Calculated properties

- BaAg2SnTe4 (#23): optB88-vdW cell volume V (16 atoms) 566.9 Å³, volume per atom 35.43 Å³
- CaCd2Ga2N4 (#8): PBEsol+D3 conventional cell volume 244.3 Å³, number of atoms in the cell 18, volume per atom 13.57 Å³
- NaV3O6 (Cmcm): r2SCAN+U unit cell volume (Z = 4) 506.8 Å³
- alpha-copper(I) azide: GGA-PBE unit cell volume (32 atoms) 617.6 Å³
- In2AlGaSe4 (#1): r²SCAN unit cell volume (8 atoms) 219.8 Å³
- D022 Pd3In: HSE unit cell volume (Z = 2) 128.2 Å³
- In2GaSb3 (#119): PET-OMAD-S (machine-learned potential) unit-cell volume 390.1 Å³, number of atoms in the cell 12
- NiAl5 (#164): GGA-PBEsol unit cell volume 89.04 Å³, number of atoms in the cell 6, volume per atom 14.84 Å³
- NaTl2CeI6 (#225): r2SCAN+U volume of the unit cell 1853 Å³, number of formula units Z 4
- Sc2CuPdAl2 (#12): HISS conventional cell volume (Z = 2) 201.3 Å³
- gallium phosphate (#14): HSE unit cell volume 384.0 Å³, number of formula units Z 4
- indium monoselenide (#160): PBE+D3(BJ) unit cell volume (hexagonal axes, 12 atoms) 348.3 Å³, volume per atom 29.03 Å³
- Pd3Sn7 (#229): GGA-PBEsol conventional cell volume 884.6 Å³, number of atoms in the cell 40
- Cd2Al (Immm): SevenNet-l3i5 (machine-learned potential) (remark: doubtful: it relaxed to a cell whose proportions differ from the given one's by over 8%) unit cell volume 128.6 Å³, number of atoms in the cell 6
- Zr2Ru3NiSi2Ge (#38): MS1 unit cell volume (Z = 2) 270.3 Å³, volume per atom 15.02 Å³
- HgMnSeTe (#156): PW91+U unit cell volume (4 atoms) 127.4 Å³
- MoPd4 (#139): PET-MAD-S 1.6 (machine-learned potential) unit cell volume (Z = 2) 149.3 Å³
- WMoSe4 (P-6m2): PBE+D3(BJ) unit cell volume 118.8 Å³, number of atoms in the cell 6
- Nb8Cu (#69): r²SCAN unit cell volume 626.2 Å³, number of formula units Z 4
- NbW4Mo5 (#123): r²SCAN volume of the unit cell (Z = 1) 159.8 Å³
- C5Si3 (#156): PET-OMAD-S (machine-learned potential) volume of the unit cell 73.38 Å³, number of atoms in the cell 8
- BaSrCa2Si2 (#31): r²SCAN volume of the conventional unit cell 380.5 Å³, number of formula units Z 2, volume per atom 31.71 Å³
- Al3GaPSb3 (#6): PET-OMat-S (machine-learned potential) volume of the conventional unit cell (16 atoms) 444.9 Å³
- TiNbO4 (#119): SevenNet-0 (machine-learned potential) unit cell volume (12 atoms) 152.1 Å³